Simulation summary

Q: What does hybrid DFT (HSE06) give for PdLiF3 (space group Immm)?
A: The calculated least direct gap is 2.27 eV and the calculated band gap with spin-orbit coupling is 1.98 eV.

Task: estimate the r2SCAN+rVV10 result for NaKAs3 (space group Fmmm).
Answer: calculated least direct gap 0.41 eV